At the r²SCAN level, Mg4NiIn (#71) shows an average Bader volume of Mg of 8.2 Å^3, an average Bader volume of Ni of 34.8 Å^3 and an average Bader volume of In of 53.2 Å^3.
According to r²SCAN, a (010) slab of potassium lithium yttrium fluoride (KLiYF5) (#14) (F-terminated, with K, F, F and F beneath, from the bulk band edges) has a conduction band minimum below the vacuum level of 0.12 eV.
At the r²SCAN level, LiCuF5 (#15) shows a number of electrons in occupied 3d states per Cu atom of 8.5, an occupied Cu 3d band centre relative to the VBM of -4.13 eV, a number of electrons in occupied 2p states per F atom of 5.5 and an occupied F 2p band centre relative to the VBM of -1.96 eV.
At the derived from HSE06, and from the study of a defect (r2SCAN+rVV10, against HSE06's band edges) level, Ge incorporated on the As sublattice (Ge_As) in Bi7As9O24 (#1) shows a depth of the dopant acceptor level from the nearest band edge of 1.80 eV.
At the DD-r2SCANH level, Pt incorporated on the Au sublattice (Pt_Au) (site 2 of 2) in cesium tetrafluoroaurate(III) (CsAuF4) (#12) (1 in every 4 substituted) (remark: doubtful) shows a calculated largest energy gap near the Fermi level of 5.190 eV.
According to PBEsol, InGa3Al2P6 (Pmm2) has an atomic volume of 21.0 A^3/atom.
According to r2SCAN+rVV10, C20H12Cl4N2O2 (#2) has a hole effective mass at 7° from [10−1] of 2.3 m0, a hole effective mass at 13° from [110] of 21 m0 and a hole effective mass at 16° from [1−11] of 37 m0.
At the PBEsol level, caesium hexafluoroarsenate (CsAsF6) (#166) shows a calculated density of 3.673 g/cm³, a ⟨dNN⟩ of 1.959 angstrom, a cell parameter along the c axis of 15.46 angstrom and a mean distance d_avg of the 6 nearest atoms from the Cs site of 3.255 angstrom.
According to r²SCAN, MgIr4Ge6 (I-42m) has an ε′(633 nm) of 11 and an imaginary part of the dielectric function at 633 nm of 11.
According to r²SCAN, YSiF (#63) has a heat of formation of -2.33 eV/atom.
According to r2SCAN+rVV10, Nd5AlSe4 (#87) has an atomic volume of 27.2 A^3/atom.
At the r2SCAN + SOC level, CaAlSiH (P3m1) (remark: The undoped crystal's own electrons and holes change the coefficient by 10 μV/K or more up to 10¹⁸ per cm³ at 600 K and up to 10¹⁹ at 900 K, and the second set's often at heavier doping and lower temperature too. Those values, of which some even have their sign reversed, hang on the gap, and on giving electrons and holes the same relaxation time. r2SCAN usually makes a gap too narrow. HSE06 gives these bands a gap of 0.89 eV) shows an intrinsic S at 600 K of -186 μV/K and an intrinsic S at 900 K of -160 μV/K.
According to r2SCAN+rVV10, phosphorus(V) bromide (PBr5) (#57) has an elastic stiffness constant C44 of 5.9 GPa, an elastic stiffness constant C55 of 3.3 GPa and an elastic stiffness constant C66 of 6.0 GPa.
At the PET-OMat-S (machine-learned potential) level, Pt2Zn (#194) shows a GH of 35.10 GPa, an E_Hill of 99.16 GPa, an elastic modulus C11 of 253.9 GPa, an elastic modulus C12 of 201.8 GPa, an elastic modulus C13 of 111.8 GPa and an elastic modulus C33 of 341.4 GPa.
At the r²SCAN level, Ni incorporated on the Al site (Ni_Al) in glassy Al-O-N (42.9 at.% O and 14.3 at.% N, balance Al) (site-averaged, EF at VBM, μ from fcc Ni and fcc Al) (remark: the same calculation in HSE06 failed its lab check in oxides; a learned potential made the glass) shows an E_form for charge state +1 of 5.31 eV, an E_form for charge state 0 of 5.57 eV, an E_form for charge state -1 of 6.92 eV and an E_form for charge state -2 of 10.64 eV.
According to r²SCAN, La2Ga2Sn (#63) has a number of electrons in occupied 4p states per Ga atom of 2.2, a Ga 4p-band center vs. EF (occupied states) of -2.33 eV, a number of electrons in occupied 5s states per Sn atom of 1.2, a Sn 5s-band center vs. EF (occupied states) of -7.40 eV, a number of electrons in occupied 5p states per Sn atom of 2.8 and a Sn 5p-band center vs. EF (occupied states) of -2.10 eV.
At the HLE17 level, CdLa2MnO6 (#148) shows a mh* (harmonic average over directions) of 2.192 m0 and a largest on-site spin moment of 3.029 μB.
According to HSE06, Tl2BaUCl8 (Pmmm) has a calculated minimum direct band gap of 2.57 eV.
At the r²SCAN level, the a-HfO2/BeRu interface (remark: a learned potential made the glass) shows a vacuum work function of the electrode cleaved from the insulator of 4.25 eV and an ideal work of separation with unrelaxed surfaces of 3.00 J/m².
According to r²SCAN, Ca4CuIn3 (#123) has a number of electrons in occupied 3d states per Cu atom of 9.9, a Cu 3d-band center vs. EF (occupied states) of -2.54 eV, a number of electrons in occupied 5s states per In atom of 1.6, an In 5s-band center vs. EF (occupied states) of -5.27 eV, a number of electrons in occupied 5p states per In atom of 2.8 and an In 5p-band center vs. EF (occupied states) of -1.57 eV.
According to r²SCAN, Ba2Pd6GeTe (#12) has a DOS at the Fermi level of 0.33 per eV per atom.
According to r²SCAN, Ca2ZnGe3 (#25) has a spectral position of the reflectivity minimum of 660 nm and a reflectivity at the bottom of the spectral dip of 34 %.
According to r²SCAN, Sr2Mo3O8 (#12) has an electronic DOS in a window of about ±0.4 eV centered on the Fermi energy of 0.165 states/eV per atom.
At the r²SCAN level, palladium difluoride (PdF2) (#61) shows a shear modulus G of 11.8 GPa, a modulus of elasticity of 31.7 GPa, a negative ratio of transverse to axial strain of 0.34, a calculated density of 5.74 g/cm³, an inverse volume compressibility of 28.6 GPa and a universal anisotropy of 8.9. When PdF2 (phase not stated) is measured, the density is 5.8 g/cm³ (293 K).
According to HSE06, LiLa2HO3 (#71) has a calculated E_gap of 3.13 eV.
According to r2SCAN+rVV10, glassy zirconium lanthanum oxynitride (Zr0.79La0.21O1.599N0.198) (remark: a learned potential made the glass; this method failed its lab check; its conductivities tend to be low) has a harmonic Allen-Feldman heat conductivity at 300 K of 0.902 W/mK and a heat diffusivity at 300 K of 0.379 mm²/s.
According to SevenNet-l3i5 (machine-learned potential), the (100) LaRu2Si2N surface (#139) (slab thickness = 4.1 Å) has an E_surf of 1.55 J/m².
According to r²SCAN, LaY2Rh9 (R-3m) has an EFG Vzz (La) of 8.63 ×10²¹ V/m², an electric field gradient asymmetry η at the lanthanum nucleus of 0.00, an absolute value of eQV_zz/h at the lanthanum nucleus of 43.0 MHz, a highest-frequency La NQR line of 9.21 MHz, an EFG Vzz (Y) of 2.47 ×10²¹ V/m² and an electric field gradient asymmetry η at the yttrium nucleus of 0.00.
According to HSE06, La2Zn2O5 (#15) has a calculated minimum direct band gap of 4.09 eV and a calculated band gap with SOC of 4.09 eV.
At the r²SCAN level, In8Se (I4/mmm) shows a net magnetic moment μ of 0.00 μB/atom.
At the r²SCAN level, CaRh2O6 (#162) shows a highest spin moment in any atom-centred sphere of 0.78 μB.
At the r²SCAN level, Mg3ZnO4 (#8) (600 K) shows a phonon frequency at which cumulative κ_lat reaches 50% of the total of 104 cm⁻¹ and a phonon frequency at which cumulative κ_lat reaches 90% of the total of 295 cm⁻¹.